DFT results

r²SCAN run on Fe3Ir3Ga2 in Pmmm finished: occupation n_3d per Fe atom = 6.6, band center ε_3d − EF of occupied Fe states = -3.25 eV, occupation n_5d per Ir atom = 8.1, band center ε_5d − EF of occupied Ir states = -3.49 eV, occupation n_4s per Ga atom = 1.1, band center ε_4s − EF of occupied Ga states = -8.28 eV
r²SCAN+rVV10 run on ordered Hg0.5Cd0.5Te in P-4m2, No. 115 finished: mean Bader charge on mercury atoms = 0.18 e, mean Bader charge on cadmium atoms = 0.59 e, mean Bader charge on tellurium atoms = -0.39 e
r²SCAN run on Al5Co4V in P4/mmm, No. 123 finished: occupation n_3d per V atom = 4.0, band center ε_3d − EF of occupied V states = -1.69 eV, occupation n_3d per Co atom = 8.1, band center ε_3d − EF of occupied Co states = -2.06 eV, occupation n_3p per Al atom = 2.3, band center ε_3p − EF of occupied Al states = -4.26 eV
HSE06 run on AsNiY in P63/mmc, No. 194 finished: computed energy band gap = 0.00 eV